Computed values

Q: What does r2SCAN meta-GGA give for the (10-11) surface plane of YNb3S6 (space group P63/mcm) (terminated by a half layer of Nb over S, S, Nb, S and Y)?
A: The work function φ is 4.17 eV.

Q: What does evGW@r2SCAN give for CuHg2AlSe4 (space group I-4) (on the lattice of CuHg2AlS4)?
A: The calculated Eg (direct) is 0.897 eV.

Q: What does r2SCAN+rVV10 give for iridium(001)/potassium bromide (110)?
A: The film–substrate separation is 2.26 angstrom.

Q: What does r2SCAN meta-GGA give for Li2SrAsH (space group Cmcm)?
A: The electron effective mass m* is 0.80 m0.

Task: estimate the r2SCAN+rVV10 result for ZnAlSbSe (space group Pmn21).
Answer: net magnetic moment μ 0.00 μ_B/atom

Q: What does HSE06 hybrid DFT give for a (001) film of Au3Cu2 (about 13 Å thick ({111} on the underlying tetragonal axes), with Ag for the outermost Au)?
A: The calculated VBM–CBM gap is 0.00 eV.

Q: What does r2SCAN meta-GGA give for DyPd2Si2 (space group I4/mmm)?
A: The resistivity ρa at room temperature is 21 micro-ohm cm and the ρ (I ∥ c) at room temperature is 8.9 micro-ohm cm.

Q: What does r2SCAN meta-GGA give for La3AsO3 (space group R-3)?
A: The K0 is 83 GPa.

Task: estimate the r2SCAN+rVV10 result for Li2Ca11Si4S14 (space group P-3m1).
Answer: mass per unit volume 2.48 g/cm3, E_hull (compound itself excluded from the hull) 34 meV/atom and atomization energy per atom 4.87 eV per atom

Task: estimate the r2SCAN meta-GGA result for MgZn2Se3 (space group Cc) (at 600 K).
Answer: cubic anharmonicity of the forces at classical thermal amplitudes as a percentage of the harmonic term 30 and percentage contribution of four-phonon processes to the scattering of heat-carrying phonons 23

Task: estimate the r2SCAN+rVV10 result for amorphous silicon-hydrogen (65 at.% Si and 35 at.% H, 1.802 g/cm3) (remark: a learned potential made the glass).
Answer: elastic modulus (E) 55.728 GPa, mean coordination number (MCN) 3.984, average bond distance 2.358 angstrom, formation energy E_f 0.193 eV per atom and hydrostatic pressure -0.529 GPa

Task: estimate the r2SCAN meta-GGA result for the v(Al)–N(O) pair in θ-Al2O3 (remark: N_O–v_Al(+4) may not be converged; N_O–v_Al can rearrange into a lower defect).
Answer: (+4/+3) CTL above the VBM -0.47 eV